Computed values

When trigonal MgZnPI (space group P3m1, #156) is calculated with PBE, the unit cell volume (Z = 1) is 117.6 Å³.

We ran TM on trigonal PbAl2ZrO6 (space group P-3m1, #164) and found that its cell volume is 122.1 Å³ and its number of formula units Z is 1.